Simulation summary

FeCoB2 (space group Pmc21, No. 26) by PBE -> unit cell volume (Z = 2) 62.80 Å³
Na2Li2CaP2 (space group R-3m, No. 166) by r2SCAN -> unit cell volume (hexagonal axes) 409.3 Å³, number of atoms in the cell 21
Cu8Si (space group I4/mmm, No. 139) by r2SCAN -> unit cell volume 208.0 Å³, number of atoms in the cell 18, volume per atom 11.55 Å³
Y2ScAg3 (space group P4/mmm) by PBEsol -> unit cell volume 130.4 Å³, number of atoms in the cell 6